{"compound": "TiPt", "system": "(110) film, about 8 Å thick, with Pd for the outermost Pt", "method": "DFT (r2SCAN)", "density of states within about 0.2 eV of the Fermi level [states/eV per atom]": 0.822}
{"compound": "In2SnTeO8", "space_group": "Cmmm", "system": "at 4 GPa", "method": "DFT (PBEsol)", "lowest optical phonon at the zone centre (negative if imaginary) [cm⁻¹]": 54.94}
{"compound": "Pt2Au3Ag2", "space_group": "C2/m", "system": "(001) surface, 17.0 Å film", "method": "DFT (PBEsol)", "computed band gap [eV]": 0.0}
{"compound": "Ti4PN2", "space_group": "Cmcm", "method": "DFT (r2SCAN)", "field gradient Vzz (P) [×10²¹ V/m²]": -2.58, "field gradient's asymmetry (P)": 0.86, "field gradient Vzz (N) [×10²¹ V/m²]": -1.40, "field gradient's asymmetry (N)": 0.61, "quadrupole coupling size (N) [MHz]": 0.694, "highest NQR line (N) [MHz]": 0.627}
{"compound": "CaCdSi", "space_group": "P4/nmm", "system": "on the lattice of CaMgSi", "method": "DFT (r2SCAN)", "resistivity times mean free path, ρλ (along c) [10⁻¹⁶ Ω m²]": 103.5}
{"compound": "Li4MnWO6", "space_group": "C2", "method": "r²SCAN+U", "sizes of spin moments (with spin-orbit coupling, Mn) [μB]": 4.16, "net spin moment (with spin-orbit coupling) [μB per formula unit]": 5.00}
{"compound": "bismuth(III) bromide", "space_group": "C2/m", "method": "r²SCAN+rVV10", "computed least direct gap [eV]": 3.03, "computed band gap with spin-orbit coupling [eV]": 2.13}
{"compound": "ordered In0.5Al0.5S", "space_group": "Ima2", "system": "(010) face, 13.5 Å film", "method": "mBEEF", "surface ionization energy [eV]": 5.2}